First-principles data

Task: estimate the r2SCAN+rVV10 result for SnAsS3 [R-3].
Answer: conduction-band effective mass 0.46 mₑ

Task: estimate the EV93 result for Ag3K2RbC6 [C2/m].
Answer: conduction-band effective mass 0.67 mₑ

Q: What does r²SCAN give for Zn2SiS4 [I-42m]?
A: The conduction-band effective mass is 0.35 mₑ.

Task: estimate the r²SCAN result for Ca2BiI [R-3m].
Answer: conduction-band effective mass 0.41 mₑ

Task: estimate the r²SCAN result for Ba3CdGe2O8 [P-3m1].
Answer: conduction-band effective mass 0.39 mₑ

Task: estimate the r2SCAN+rVV10 result for C15H12ClN3O5 [P21].
Answer: conduction-band effective mass 3.60 mₑ

Task: estimate the r²SCAN result for CdRa3Si2O8 [P-3m1].
Answer: conduction-band effective mass 0.39 mₑ

Task: estimate the r²SCAN result for Mg2ZnBN3 [P63/mmc].
Answer: conduction-band effective mass 0.26 mₑ

Q: What does HSE give for HgCdBeSe3 [P3m1] (biaxial ε∥ = -1%, (0001) plane)?
A: The conduction-band effective mass is 0.11 mₑ.

Q: What does LMBJ give for Au2SnF8 [P-1] (remark: doubtful)?
A: The conduction-band effective mass is 4.75 mₑ.

Q: What does r2SCAN+D3(BJ)-ATM give for C10H8I2N2Pt [C2/c] (remark: doubtful)?
A: The conduction-band effective mass is 2.81 mₑ.

Task: estimate the r2SCAN+rVV10 result for Bi2ErK3S6 [C2/m].
Answer: conduction-band effective mass 0.61 mₑ

Task: estimate the GGA-PBEsol result for RhLaH6 [R-3m] (remark: doubtful).
Answer: conduction-band effective mass 0.53 mₑ

Q: What does r2SCAN+rVV10 give for InKSbH [R3m]?
A: The conduction-band effective mass is 0.10 mₑ.

Task: estimate the AK13 result for PSF3 [Pmn21] (at 8 GPa).
Answer: conduction-band effective mass 2.93 mₑ

Task: estimate the r2SCAN+U result for MoGaSr4O8 [Cmmm].
Answer: conduction-band effective mass 1.90 mₑ

Q: What does r2SCAN+rVV10 give for Tl2Cu2USe4 [C2/m]?
A: The conduction-band effective mass is 2.80 mₑ.

Q: What does r²SCAN give for HgBaP2O7 [P-1]?
A: The conduction-band effective mass is 0.66 mₑ.

Q: What does HSE give for BaTl2Se2O8 [R-3m]?
A: The conduction-band effective mass is 0.89 mₑ.

Q: What does r²SCAN give for Zr2Pt2AlSb [I-42d]?
A: The conduction-band effective mass is 1.00 mₑ.

Task: estimate the r2SCAN+rVV10 result for AgCmSe2 [P-421m].
Answer: conduction-band effective mass 0.33 mₑ

Q: What does HSE give for NiCa4S6 [R-3c]?
A: The conduction-band effective mass is 0.36 mₑ.

Q: What does r²SCAN give for MgGa2SiN4 [I-42m]?
A: The conduction-band effective mass is 0.29 mₑ.

Task: estimate the r²SCAN result for NaSb2F7·H2O [P21/c].
Answer: conduction-band effective mass 2.30 mₑ

Q: What does r2SCAN+rVV10 give for C14H19NO5S [P21]?
A: The conduction-band effective mass is 11.00 mₑ.

Task: estimate the EV93 result for B2 CsBr (biaxial ε∥ = -2.4%, (110) plane).
Answer: conduction-band effective mass 0.38 mₑ

Q: What does r2SCAN+rVV10 give for GaCs5Br6 [C2/m]?
A: The conduction-band effective mass is 2.00 mₑ.

Task: estimate the GGA-PBEsol result for Sn3HfS6Se2 [C2/m] (remark: doubtful: the gap is so narrow that the bands may be inverted).
Answer: conduction-band effective mass 0.40 mₑ

Task: estimate the HLE17 result for Sr2Ca2AsBiO [I4mm] (biaxial ε∥ = +3%, (110) plane).
Answer: conduction-band effective mass 0.31 mₑ

Q: What does r2SCAN+U+rVV10 give for PdMn2O6 [C2/m]?
A: The conduction-band effective mass is 1.80 mₑ.

Q: What does LDA give for FeMg2H6 [Fm-3m] (under 5 GPa)?
A: The conduction-band effective mass is 0.85 mₑ.

Task: estimate the vdW-DF2 result for BaCaMo2O8 [I-4].
Answer: conduction-band effective mass 2.54 mₑ